{"formula": "Hf0.66Ta0.29Al0.05O2.12 glass", "xc": "r2SCAN with HSE06's shift", "remark": "a learned potential made the glass", "calculated band gap energy by the Tauc method [eV]": 4.94, "refractive index at 633 nm": 2.100}
{"formula": "Si0.5B0.22K0.2P0.08O1.63 glass", "xc": "r2SCAN with HSE06's shift", "remark": "a learned potential made the glass", "calculated band gap energy by the Tauc method [eV]": 6.96, "refractive index at 633 nm": 1.458}
{"formula": "Hf0.71Ta0.12Al0.1Zr0.07O2.01 glass", "xc": "r2SCAN with HSE06's shift", "remark": "a learned potential made the glass", "calculated band gap energy by the Tauc method [eV]": 5.075, "refractive index at 633 nm": 2.077}
{"formula": "Si0.58Mg0.34Ca0.08OxNy glass (N/(N+O) = 0.24)", "xc": "r2SCAN with HSE06's shift", "remark": "a learned potential made the glass", "calculated band gap energy by the Tauc method [eV]": 5.391, "refractive index at 633 nm": 1.687}
{"formula": "Ge32Sb32Se36 glass", "xc": "r2SCAN with HSE06's shift", "remark": "a learned potential made the glass; this method failed a lab check: Tauc gap, between like materials", "calculated band gap energy by the Tauc method [eV]": 0.394}
{"formula": "Ti0.75Ge0.15Al0.1O1.95 glass", "xc": "r2SCAN with HSE06's shift", "remark": "a learned potential made the glass", "calculated band gap energy by the Tauc method [eV]": 4.13, "refractive index at 633 nm": 2.227}
{"formula": "Hf0.7Ta0.3O2.15 glass", "xc": "r2SCAN with HSE06's shift", "remark": "a learned potential made the glass", "calculated band gap energy by the Tauc method [eV]": 4.898, "refractive index at 633 nm": 2.085}
{"formula": "Sn0.76In0.12Ga0.06Zn0.06O1.85 glass", "xc": "r2SCAN with HSE06's shift", "remark": "a learned potential made the glass", "calculated band gap energy by the Tauc method [eV]": 2.20, "refractive index at 633 nm": 2.085}
{"formula": "Hf0.61Al0.22Sc0.09Y0.08OxNy glass (N/(N+O) = 0.09)", "xc": "r2SCAN with HSE06's shift", "remark": "a learned potential made the glass", "calculated band gap energy by the Tauc method [eV]": 4.595, "refractive index at 633 nm": 2.076}
{"formula": "Hf0.63Zr0.3Ti0.07O2 glass", "xc": "r2SCAN with HSE06's shift", "remark": "a learned potential made the glass", "calculated band gap energy by the Tauc method [eV]": 4.77, "refractive index at 633 nm": 2.136}
{"formula": "B0.54Si0.46O1.73 glass", "xc": "r2SCAN with HSE06's shift", "remark": "a learned potential made the glass", "calculated band gap energy by the Tauc method [eV]": 8.200, "refractive index at 633 nm": 1.443}
{"formula": "amorphous La34Al7Te59 oxide", "xc": "r2SCAN with HSE06's shift", "remark": "a learned potential made the glass", "calculated band gap energy by the Tauc method [eV]": 3.762, "refractive index at 633 nm": 2.042}
{"formula": "amorphous Ge17As7Se76", "xc": "r2SCAN with HSE06's shift", "remark": "a learned potential made the glass; this method failed a lab check: Tauc gap, between like materials", "calculated band gap energy by the Tauc method [eV]": 1.769}
{"formula": "As36Ge11Se53 glass", "xc": "r2SCAN with HSE06's shift", "remark": "a learned potential made the glass; this method failed a lab check: Tauc gap, between like materials", "calculated band gap energy by the Tauc method [eV]": 1.488}
{"formula": "Ta0.6Ti0.4O2.3 glass", "xc": "r2SCAN with HSE06's shift", "remark": "a learned potential made the glass", "calculated band gap energy by the Tauc method [eV]": 4.28, "refractive index at 633 nm": 2.225}
{"formula": "Hf0.51Zr0.49OxNy glass (N/(N+O) = 0.05)", "xc": "r2SCAN with HSE06's shift", "remark": "a learned potential made the glass", "calculated band gap energy by the Tauc method [eV]": 4.404, "refractive index at 633 nm": 2.205}
{"formula": "Bi0.25Ga0.15Al0.11Te0.49O1.745 glass", "xc": "r2SCAN with HSE06's shift", "remark": "a learned potential made the glass", "calculated band gap energy by the Tauc method [eV]": 3.696, "refractive index at 633 nm": 2.113}
{"formula": "Zr0.48Ta0.25Si0.16Y0.11O2.07 glass", "xc": "r2SCAN with HSE06's shift", "remark": "a learned potential made the glass", "calculated band gap energy by the Tauc method [eV]": 5.052, "refractive index at 633 nm": 2.034}
{"formula": "Si0.64Al0.36OxNy glass (N/(N+O) = 0.35)", "xc": "r2SCAN with HSE06's shift", "remark": "a learned potential made the glass", "calculated band gap energy by the Tauc method [eV]": 5.36, "refractive index at 633 nm": 1.747}
{"formula": "La0.71Zr0.29OxNy glass (N/(N+O) = 0.31)", "xc": "r2SCAN with HSE06's shift", "remark": "a learned potential made the glass", "calculated band gap energy by the Tauc method [eV]": 3.222, "refractive index at 633 nm": 2.326}
{"formula": "amorphous Ge22Sb22Se56", "xc": "r2SCAN with HSE06's shift", "remark": "a learned potential made the glass; this method failed a lab check: Tauc gap, between like materials", "calculated band gap energy by the Tauc method [eV]": 1.184}